Computed values

* NbTe4Tl3 (No. 217): r²SCANh volume of the conventional unit cell 588.0 Å³, number of atoms in the cell 16, volume per atom 36.75 Å³